Simulation summary

[r2SCAN with spin–orbit coupling] PbUO4 (Pbcm, #57), electrons in the conduction band (remark: The undoped crystal's own electrons and holes change the coefficient by 10 μV/K or more up to 10¹⁸ per cm³ at 900 K, and the second set's often at heavier doping and lower temperature too. Those values hang on the gap, and on giving electrons and holes the same relaxation time. r2SCAN usually makes a gap too narrow. HSE06 gives these bands a gap of 2.77 eV; The electrons are so heavy that they may hop rather than move in bands, which the calculation assumes): highest power factor over relaxation time (300 K) = 4.8 ×10¹⁰ W/(m K² s), highest power factor over relaxation time (600 K) = 4.3 ×10¹⁰ W/(m K² s), highest power factor over relaxation time (900 K) = 3.6 ×10¹⁰ W/(m K² s)
[r2SCAN with spin–orbit coupling] CoTaTe2 (P3m1), electrons (remark: The undoped crystal's own electrons and holes change the coefficient by 10 μV/K or more up to 10¹⁹ per cm³ at 600 K and up to 10²⁰ at 900 K, and the second set's often at heavier doping and lower temperature too. Those values, of which some even have their sign reversed, hang on the gap, and on giving electrons and holes the same relaxation time. r2SCAN usually makes a gap too narrow. HSE06 gives these bands a gap of 0.70 eV): highest power factor over relaxation time (300 K) = 27 ×10¹⁰ W/(m K² s), highest power factor over relaxation time (600 K) = 59 ×10¹⁰ W/(m K² s), highest power factor over relaxation time (900 K) = 71 ×10¹⁰ W/(m K² s)
[HSE06 with spin–orbit coupling] Sr2SnS3 (Immm, #71), electrons in the conduction band: highest power factor over relaxation time (with a coefficient of at least 100 microvolt per K, 300 K) = 26 ×10¹⁰ W/(m K² s)
[HSE06 with spin–orbit coupling] CaZnOSe (P6_3mc, #186), hole-type charge carriers: highest power factor over relaxation time (300 K) = 5.0 ×10¹⁰ W/(m K² s), highest power factor over relaxation time (600 K) = 18 ×10¹⁰ W/(m K² s), highest power factor over relaxation time (900 K) = 35 ×10¹⁰ W/(m K² s)
[HSE06 with spin–orbit coupling] calcite-type GaBO3 (R-3c), electrons: highest power factor over relaxation time (300 K) = 3.9 ×10¹⁰ W/(m K² s), highest power factor over relaxation time (600 K) = 11 ×10¹⁰ W/(m K² s), highest power factor over relaxation time (900 K) = 20 ×10¹⁰ W/(m K² s)
[r2SCAN with spin–orbit coupling] SiO2 (Fd-3m), holes: highest power factor over relaxation time (300 K) = 42 ×10¹⁰ W/(m K² s), highest power factor over relaxation time (600 K) = 68 ×10¹⁰ W/(m K² s), highest power factor over relaxation time (900 K) = 82 ×10¹⁰ W/(m K² s)
[r2SCAN with spin–orbit coupling] La2PtO4 (Cmce, #64), electrons in the conduction band (remark: The undoped crystal's own electrons and holes change the coefficient by 10 μV/K or more up to 10¹⁸ per cm³ at 600 K and up to 10¹⁹ at 900 K, and the second set's often at heavier doping and lower temperature too. Those values hang on the gap, and on giving electrons and holes the same relaxation time. r2SCAN usually makes a gap too narrow. HSE06 gives these bands a gap of 1.76 eV): highest power factor over relaxation time (300 K) = 13 ×10¹⁰ W/(m K² s), highest power factor over relaxation time (600 K) = 25 ×10¹⁰ W/(m K² s), highest power factor over relaxation time (900 K) = 37 ×10¹⁰ W/(m K² s)
[HSE06 with spin–orbit coupling] Ag3Sc3ZrS8 (R-3m, #166), electrons in the conduction band: highest power factor over relaxation time (300 K) = 23 ×10¹⁰ W/(m K² s), highest power factor over relaxation time (600 K) = 56 ×10¹⁰ W/(m K² s), highest power factor over relaxation time (900 K) = 77 ×10¹⁰ W/(m K² s)
[r2SCAN with spin–orbit coupling] KSnAs (P6_3mc, #186), electrons in the conduction band (remark: The undoped crystal's own electrons and holes change the coefficient by 10 μV/K or more up to 10¹⁸ per cm³ at 900 K, and the second set's often at heavier doping and lower temperature too. Those values hang on the gap, and on giving electrons and holes the same relaxation time. r2SCAN usually makes a gap too narrow. HSE06 gives these bands a gap of 0.87 eV): highest power factor over relaxation time (300 K) = 17 ×10¹⁰ W/(m K² s), highest power factor over relaxation time (600 K) = 51 ×10¹⁰ W/(m K² s), highest power factor over relaxation time (900 K) = 89 ×10¹⁰ W/(m K² s)
[r2SCAN with spin–orbit coupling] Mg3CdS4 (P-43m, #215), hole-type charge carriers: highest power factor over relaxation time (300 K) = 27 ×10¹⁰ W/(m K² s), highest power factor over relaxation time (600 K) = 65 ×10¹⁰ W/(m K² s), highest power factor over relaxation time (900 K) = 83 ×10¹⁰ W/(m K² s)
[r2SCAN with spin–orbit coupling] ZnBeTe2 (I-42d, #122), electrons in the conduction band: highest power factor over relaxation time (with a coefficient of at least 100 microvolt per K, 300 K) = 7.3 ×10¹⁰ W/(m K² s)
[r2SCAN with spin–orbit coupling] Zr3Ni4Sb2As2 (I-42m, #121), electrons in the conduction band (remark: The undoped crystal's own electrons and holes change the coefficient by 10 μV/K or more up to 10¹⁸ per cm³ at 600 K and up to 10¹⁹ at 900 K, and the second set's often at heavier doping and lower temperature too. Those values hang on the gap, and on giving electrons and holes the same relaxation time. r2SCAN usually makes a gap too narrow. HSE06 gives these bands a gap of 0.75 eV): highest power factor over relaxation time (300 K) = 14 ×10¹⁰ W/(m K² s), highest power factor over relaxation time (600 K) = 41 ×10¹⁰ W/(m K² s), highest power factor over relaxation time (900 K) = 71 ×10¹⁰ W/(m K² s)
[HSE06 with spin–orbit coupling] Ba2YCu5S6 (C2/m), electrons: highest power factor over relaxation time (with a coefficient of at least 100 microvolt per K, 900 K) = 22 ×10¹⁰ W/(m K² s)
[HSE06 with spin–orbit coupling] Cu3PO4 (P-43m, #215), electrons in the conduction band: highest power factor over relaxation time (300 K) = 2.8 ×10¹⁰ W/(m K² s), highest power factor over relaxation time (600 K) = 7.9 ×10¹⁰ W/(m K² s), highest power factor over relaxation time (900 K) = 14 ×10¹⁰ W/(m K² s)
[HSE06 with spin–orbit coupling] Ba3AlSb3 (Cmce), holes: highest power factor over relaxation time (300 K) = 7.8 ×10¹⁰ W/(m K² s), highest power factor over relaxation time (600 K) = 19 ×10¹⁰ W/(m K² s), highest power factor over relaxation time (900 K) = 24 ×10¹⁰ W/(m K² s)
[r2SCAN with spin–orbit coupling] CuAu-ordered CuInS2 (P-4m2), electrons (remark: The undoped crystal's own electrons and holes change the coefficient by 10 μV/K or more up to 10¹⁸ per cm³ at 600 K and up to 10¹⁹ at 900 K, and the second set's often at heavier doping and lower temperature too. Those values hang on the gap, and on giving electrons and holes the same relaxation time. r2SCAN usually makes a gap too narrow. HSE06 gives these bands a gap of 1.12 eV): highest power factor over relaxation time (with a coefficient of at least 100 microvolt per K, 900 K) = 6.2 ×10¹⁰ W/(m K² s)
[r2SCAN with spin–orbit coupling] Li2AgSn2 (I4_1/amd, #141), hole-type charge carriers (remark: The undoped crystal's own electrons and holes change the coefficient by 10 μV/K or more up to 10²¹ per cm³ at 300 K, up to 10²¹ at 600 K and up to 10²¹ at 900 K, and the second set's often at heavier doping and lower temperature too. Those values hang on the overlap, and on giving electrons and holes the same relaxation time. r2SCAN can close a real gap): highest power factor over relaxation time (300 K) = 1.3 ×10¹⁰ W/(m K² s), highest power factor over relaxation time (900 K) = 7.9 ×10¹⁰ W/(m K² s)
[r2SCAN with spin–orbit coupling] BaAsS3 (P2_1/c, #14), electrons in the conduction band: highest power factor over relaxation time (300 K) = 13 ×10¹⁰ W/(m K² s), highest power factor over relaxation time (600 K) = 17 ×10¹⁰ W/(m K² s), highest power factor over relaxation time (900 K) = 16 ×10¹⁰ W/(m K² s)
[HSE06 with spin–orbit coupling] MgGeAs2 (I-42d, #122), hole-type charge carriers: highest power factor over relaxation time (300 K) = 7.8 ×10¹⁰ W/(m K² s), highest power factor over relaxation time (600 K) = 26 ×10¹⁰ W/(m K² s), highest power factor over relaxation time (900 K) = 47 ×10¹⁰ W/(m K² s)
[r2SCAN with spin–orbit coupling] Ga4SbAs3 (P-43m, #215), hole-type charge carriers (remark: The undoped crystal's own electrons and holes change the coefficient by 10 μV/K or more up to 10¹⁸ per cm³ at 600 K and up to 10¹⁹ at 900 K, and the second set's often at heavier doping and lower temperature too. Those values, of which some even have their sign reversed, hang on the gap, and on giving electrons and holes the same relaxation time. r2SCAN usually makes a gap too narrow. HSE06 gives these bands a gap of 0.69 eV): highest power factor over relaxation time (300 K) = 5.8 ×10¹⁰ W/(m K² s), highest power factor over relaxation time (600 K) = 22 ×10¹⁰ W/(m K² s), highest power factor over relaxation time (900 K) = 46 ×10¹⁰ W/(m K² s)
[r2SCAN with spin–orbit coupling] ScInF6 (R-3, #148), hole-type charge carriers (remark: The holes are so heavy that they may hop rather than move in bands, which the calculation assumes): highest power factor over relaxation time (300 K) = 18 ×10¹⁰ W/(m K² s), highest power factor over relaxation time (600 K) = 17 ×10¹⁰ W/(m K² s), highest power factor over relaxation time (900 K) = 16 ×10¹⁰ W/(m K² s)
[HSE06] TmNbO4 (C2/c), holes: highest power factor over relaxation time (300 K) = 9.4 ×10¹⁰ W/(m K² s), highest power factor over relaxation time (600 K) = 26 ×10¹⁰ W/(m K² s), highest power factor over relaxation time (900 K) = 35 ×10¹⁰ W/(m K² s)
[r2SCAN with spin–orbit coupling] 2H-PbI2 (P-3m1), electrons: highest power factor over relaxation time (300 K) = 4.2 ×10¹⁰ W/(m K² s), highest power factor over relaxation time (600 K) = 12 ×10¹⁰ W/(m K² s), highest power factor over relaxation time (900 K) = 19 ×10¹⁰ W/(m K² s)
[r2SCAN with spin–orbit coupling] PbPdF4 (I4/mcm), electrons (remark: The undoped crystal's own electrons and holes change the coefficient by 10 μV/K or more up to 10¹⁸ per cm³ at 900 K, and the second set's often at heavier doping and lower temperature too. Those values hang on the gap, and on giving electrons and holes the same relaxation time. r2SCAN usually makes a gap too narrow. HSE06 gives these bands a gap of 2.87 eV): highest power factor over relaxation time (with a coefficient of at least 100 microvolt per K, 300 K) = 4.5 ×10¹⁰ W/(m K² s)
[r2SCAN with spin–orbit coupling] Hg(OH)F (P2_12_12_1, #19), hole-type charge carriers: highest power factor over relaxation time (300 K) = 13 ×10¹⁰ W/(m K² s), highest power factor over relaxation time (600 K) = 29 ×10¹⁰ W/(m K² s), highest power factor over relaxation time (900 K) = 35 ×10¹⁰ W/(m K² s)
[r2SCAN with spin–orbit coupling] Zn4P6N12Se (I-43m, #217), electrons in the conduction band: highest power factor over relaxation time (with a coefficient of at least 100 microvolt per K, 300 K) = 3.5 ×10¹⁰ W/(m K² s), highest power factor over relaxation time (with a coefficient of at least 100 microvolt per K, 600 K) = 13 ×10¹⁰ W/(m K² s)
[HSE06 with spin–orbit coupling] ZrCuSiAs-type LaZnAsO (P4/nmm), holes: highest power factor over relaxation time (with a coefficient of at least 100 microvolt per K, 300 K) = 8.9 ×10¹⁰ W/(m K² s)
[r2SCAN with spin–orbit coupling] Mg2ZnSe2S (Cmc21), electrons: highest power factor over relaxation time (300 K) = 1.9 ×10¹⁰ W/(m K² s), highest power factor over relaxation time (600 K) = 5.2 ×10¹⁰ W/(m K² s), highest power factor over relaxation time (900 K) = 9.3 ×10¹⁰ W/(m K² s)
[HSE06 with spin–orbit coupling] Li2GeO3 (Cmc21), electrons: highest power factor over relaxation time (300 K) = 3.0 ×10¹⁰ W/(m K² s), highest power factor over relaxation time (600 K) = 8.3 ×10¹⁰ W/(m K² s), highest power factor over relaxation time (900 K) = 15 ×10¹⁰ W/(m K² s)
[r2SCAN with spin–orbit coupling] W2SeS3 (Pm, #6), electrons in the conduction band (remark: The undoped crystal's own electrons and holes change the coefficient by 10 μV/K or more up to 10¹⁸ per cm³ at 900 K, and the second set's often at heavier doping and lower temperature too. Those values hang on the gap, and on giving electrons and holes the same relaxation time. r2SCAN usually makes a gap too narrow. HSE06 gives these bands a gap of 1.39 eV): highest power factor over relaxation time (with a coefficient of at least 100 microvolt per K, 300 K) = 9.5 ×10¹⁰ W/(m K² s)
[r2SCAN with spin–orbit coupling] AgZnGaTe3 (Cm, #8), electrons in the conduction band (remark: The undoped crystal's own electrons and holes change the coefficient by 10 μV/K or more up to 10¹⁸ per cm³ at 600 K and up to 10¹⁹ at 900 K, and the second set's often at heavier doping and lower temperature too. Those values hang on the gap, and on giving electrons and holes the same relaxation time. r2SCAN usually makes a gap too narrow. HSE06 gives these bands a gap of 0.83 eV): highest power factor over relaxation time (with a coefficient of at least 100 microvolt per K, 300 K) = 4.8 ×10¹⁰ W/(m K² s), highest power factor over relaxation time (with a coefficient of at least 100 microvolt per K, 600 K) = 18 ×10¹⁰ W/(m K² s)
[HSE06 with spin–orbit coupling] ZnIn2GeN4 (I-42m, #121), electrons in the conduction band: highest power factor over relaxation time (300 K) = 1.5 ×10¹⁰ W/(m K² s), highest power factor over relaxation time (600 K) = 4.0 ×10¹⁰ W/(m K² s), highest power factor over relaxation time (900 K) = 7.3 ×10¹⁰ W/(m K² s)